First-principles data

According to HSE06 hybrid DFT, high-temperature lanthanum borate has a theoretical smallest direct gap of 6.55 eV. According to r²SCAN with spin–orbit coupling, CsKGeSe3 in C2/m, monoclinic has a SOC-corrected r2SCAN band gap of 1.79 eV. At the r2SCAN meta-GGA level, Ni3InGe2 in P6/mmm shows an EFG tensor eigenvalue Vzz for Ni of 3.11 ×10²¹ V/m², an EFG asymmetry parameter η at the Ni site of 0.15, a Ni NQCC (absolute value) of 12.2 MHz, a highest NQR transition frequency for Ni of 6.11 MHz, an EFG tensor eigenvalue Vzz for In of 38.8 ×10²¹ V/m² and an EFG asymmetry parameter η at the In site of 0.00. According to r2SCAN meta-GGA, NiRh2IrAl4 in R-3m, rhombohedral has a density of 9.00 g/cm^3. According to r2SCAN meta-GGA, V6GaSb in Pm-3, cubic has a nearest-neighbour V–V distance of 2.34 Å, a minimum vanadium–gallium bond distance d_min of 2.69 Å and a minimum vanadium–antimony bond distance d_min of 2.73 Å. At the r²SCAN+rVV10 and r²SCAN level, NaSnN in P6_3mc, hexagonal (remark: signs depend on the cell's orientation) shows a d15 of 23.3 pC/N, a d31 of 0.1 pC/N and a d33 of 3.2 pC/N. At the r²SCAN with HSE06 band edges level, a sulfur-on-oxygen substitution (SO) in β-beryllium oxide shows a zero-phonon line energy E_ZPL for capture of an electron by the defect with charge +1 of 7.31 eV, a relaxation energy for electron capture in charge state +1 of 1.24 eV, a ⟨ħω⟩ (e⁻ capture, initial q = +1) of 104 meV, a lower-bound estimate of the Huang–Rhys parameter S for electron trapping in charge state +1 of 11.9, a classical CC-diagram barrier to nonradiative electron trapping by a defect of charge +1 of 7.45 eV and an emission peak energy for radiative electron capture in charge state +1 of 6.07 eV. According to r2SCAN meta-GGA, Mg3AgAu in Pm-3m has an average Bader charge of Mg of 1.44 e, an average Bader charge of Ag of -1.72 e and an average Bader charge of Au of -2.59 e. At the r2SCAN meta-GGA level, SrCrN3 in Cmcm, orthorhombic shows a solar-weighted absorptance of an optically thick sample of 55 %, a visible transmittance T_vis at a film thickness of 10 nm of 33 %, a width of the hyperbolic frequency range of 0.00 eV and an average interband ε₂ between 800 and 2500 nm of 16. According to r2SCAN meta-GGA, Nb4Zn in C2/m, monoclinic has an unscreened Drude plasma energy of 4.71 eV, a smallest principal Drude plasma energy ħω_p of 4.18 eV, a ħω of the lowest plasmon of 19.48 eV, a plasmonic figure of merit −ε′/ε″ at 633 nm of 0.33, a solar-weighted absorptance of an optically thick sample of 32 % and a visible transmittance T_vis at a film thickness of 10 nm of 17 %. At the DFT (PBEsol) level, AgCu2AsSe4 in I-42m, tetragonal shows a bulk modulus K of 67 GPa. At the r²SCAN-L level, YZn2AlGa in Pma2, orthorhombic shows a density of electronic states g(E) within roughly 0.4 eV on either side of the Fermi level of 0.250 states/eV per atom. According to r²SCAN-L, Cu2In3 in P-3m1, trigonal has a mean atomic volume of 20 A^3/atom. According to r2SCAN meta-GGA, monoclinic ZrO2 in P21/c has a Froehlich coupling parameter of the electron polaron of 3.01, a polaron binding energy E_pol (electron) of 261 meV and a polaron effective mass m*p (electron) of 4.9 m0. At the HSE06 hybrid DFT level, the (001) facet of ordered Mg0.25Cd0.25Zn0.5S in I-42m, tetragonal (top layer half a plane of Zn, then 2 S, from the bulk band edges) shows a surface electron affinity (EA) of 3.4 eV. According to r2SCAN meta-GGA, Zr3ZnAl2 in P4/mmm, tetragonal has a bulk modulus K of 108 GPa.